r2SCAN gives Rh3Pu2As (R-3m, #166) an average atomic basin volume of plutonium from Bader analysis of 18.9 Å³, an average atomic basin volume of rhodium from Bader analysis of 17.3 Å³ and an average atomic basin volume of arsenic from Bader analysis of 16.2 Å³.
r2SCAN gives ScTaAl2 (Pmmm) an average atomic basin volume of scandium from Bader analysis of 12.2 Å³, an average atomic basin volume of tantalum from Bader analysis of 21.8 Å³ and an average atomic basin volume of aluminum from Bader analysis of 18.4 Å³.
r2SCAN gives GdMn2Ge2 (I4/mmm) an average atomic basin volume of gadolinium from Bader analysis of 18.3 Å³, an average atomic basin volume of manganese from Bader analysis of 14.1 Å³ and an average atomic basin volume of germanium from Bader analysis of 22.6 Å³.
r2SCAN predicts that ZnRaPH (P3m1, #156) has an average atomic basin volume of radium from Bader analysis of 29.2 Å³, an average atomic basin volume of zinc from Bader analysis of 15.3 Å³, an average atomic basin volume of phosphorus from Bader analysis of 30.5 Å³ and an average atomic basin volume of hydrogen from Bader analysis of 8.2 Å³.
r2SCAN gives GaZnRhSc (F-43m, #216) an average atomic basin volume of scandium from Bader analysis of 10.4 Å³, an average atomic basin volume of rhodium from Bader analysis of 20.4 Å³, an average atomic basin volume of zinc from Bader analysis of 14.0 Å³ and an average atomic basin volume of gallium from Bader analysis of 15.8 Å³.
r2SCAN predicts that La10Si17 (Imm2, #44) has an average atomic basin volume of lanthanum from Bader analysis of 23.2 Å³ and an average atomic basin volume of silicon from Bader analysis of 23.4 Å³.
r2SCAN+rVV10 predicts that GaBa2AsTe5 (Cmc2_1, #36) has an average atomic basin volume of barium from Bader analysis of 28.1 Å³, an average atomic basin volume of gallium from Bader analysis of 18.0 Å³, an average atomic basin volume of arsenic from Bader analysis of 21.4 Å³ and an average atomic basin volume of tellurium from Bader analysis of 42.2 Å³.
r2SCAN+rVV10 predicts that S4Br2O15 (P1, #1) has an average atomic basin volume of sulfur from Bader analysis of 4.0 Å³, an average atomic basin volume of bromine from Bader analysis of 19.0 Å³ and an average atomic basin volume of oxygen from Bader analysis of 15.5 Å³.
r2SCAN predicts that RhMgEu (P-62m, #189) has an average atomic basin volume of europium from Bader analysis of 20.5 Å³, an average atomic basin volume of magnesium from Bader analysis of 7.9 Å³ and an average atomic basin volume of rhodium from Bader analysis of 36.7 Å³.
r2SCAN predicts that Sr3LaAl3TaO12 (Amm2) has an average atomic basin volume of strontium from Bader analysis of 15.1 Å³, an average atomic basin volume of lanthanum from Bader analysis of 16.9 Å³, an average atomic basin volume of aluminum from Bader analysis of 3.2 Å³, an average atomic basin volume of tantalum from Bader analysis of 8.4 Å³ and an average atomic basin volume of oxygen from Bader analysis of 12.4 Å³.
r2SCAN predicts that Zn4ScLa (P6/mmm, #191) has an average atomic basin volume of lanthanum from Bader analysis of 25.0 Å³, an average atomic basin volume of scandium from Bader analysis of 11.7 Å³ and an average atomic basin volume of zinc from Bader analysis of 21.0 Å³.
r2SCAN predicts that AgPd6Ca5 (Immm, #71) has an average atomic basin volume of calcium from Bader analysis of 13.0 Å³, an average atomic basin volume of palladium from Bader analysis of 26.3 Å³ and an average atomic basin volume of silver from Bader analysis of 20.1 Å³.
r2SCAN gives Bi2Ba5O10 (Cc, #9) an average atomic basin volume of barium from Bader analysis of 25.2 Å³, an average atomic basin volume of bismuth from Bader analysis of 12.7 Å³ and an average atomic basin volume of oxygen from Bader analysis of 16.2 Å³.
r2SCAN predicts that ordered Ba0.5Sr0.5Ni (Amm2, #38) has an average atomic basin volume of barium from Bader analysis of 31.9 Å³, an average atomic basin volume of strontium from Bader analysis of 23.6 Å³ and an average atomic basin volume of nickel from Bader analysis of 27.7 Å³.
r2SCAN+rVV10 gives C16H24Br4N2Zn (P1, #1) an average atomic basin volume of nitrogen from Bader analysis of 12.7 Å³, an average atomic basin volume of hydrogen from Bader analysis of 6.2 Å³, an average atomic basin volume of zinc from Bader analysis of 13.7 Å³, an average atomic basin volume of carbon from Bader analysis of 9.9 Å³ and an average atomic basin volume of bromine from Bader analysis of 40.5 Å³.
r2SCAN predicts that KTP-type potassium germanyl phosphate has an average atomic basin volume of potassium from Bader analysis of 19.2 Å³, an average atomic basin volume of germanium from Bader analysis of 6.0 Å³, an average atomic basin volume of phosphorus from Bader analysis of 2.7 Å³ and an average atomic basin volume of oxygen from Bader analysis of 14.3 Å³.